DFT results

Compound, Symmetry, Theory, Result
rock-salt ZrN, Fm-3m, optB88-vdW, cell volume 96.91 Å³; number of formula units Z 4; volume per atom 12.11 Å³
Sc₂O₂IBr, "C2/m, No. 12", r2SCAN+D3(BJ), cell volume 507.9 Å³; number of formula units Z 4